Simulation summary

## ZnBa2S3 [Pnma, no. 62], temperature: 300 K
r²SCAN+rVV10 results
median MFP of heat-carrying phonons: 33 nm
κ-weighted median phonon speed: 2.2 km/s
median lifetime of the phonons responsible for heat conduction: 14 ps

## Cu2FeSiS4 [I-42m], at 300 K
r²SCAN results
median MFP of heat-carrying phonons: 170 nm
κ-weighted median phonon speed: 2.8 km/s
median lifetime of the phonons responsible for heat conduction: 43 ps

## Y3O3S [R-3, no. 148], temperature: 600 K
r²SCAN results
median MFP of heat-carrying phonons: 30 nm
κ-weighted median phonon speed: 3.2 km/s
median lifetime of the phonons responsible for heat conduction: 9.0 ps

## Na2ZnGeO4 [Pc], at 600 K
r²SCAN results
median MFP of heat-carrying phonons: 25 nm
κ-weighted median phonon speed: 2.9 km/s
median lifetime of the phonons responsible for heat conduction: 7.1 ps

## Rh3CaB2 [P6/mmm, no. 191], temperature: 300 K
r²SCAN results
median MFP of heat-carrying phonons: 31 nm
κ-weighted median phonon speed: 3.1 km/s
median lifetime of the phonons responsible for heat conduction: 11 ps

## C-type thulium pyrosilicate, temperature: 600 K
r²SCAN results
median MFP of heat-carrying phonons: 26 nm
κ-weighted median phonon speed: 3.1 km/s
median lifetime of the phonons responsible for heat conduction: 6.7 ps

## AuGaO2 [P63/mmc], at 300 K
r²SCAN results
median MFP of heat-carrying phonons: 70 nm
κ-weighted median phonon speed: 2.7 km/s
median lifetime of the phonons responsible for heat conduction: 27 ps

## ordered In0.5Al0.5O [R-3m, no. 166], temperature: 600 K
r²SCAN results
remark: These force constants put the top of the spectrum at 704 cm⁻¹, where frozen waves give 798, so the fit is doubtful
median MFP of heat-carrying phonons: 17 nm
κ-weighted median phonon speed: 4.2 km/s
median lifetime of the phonons responsible for heat conduction: 4.1 ps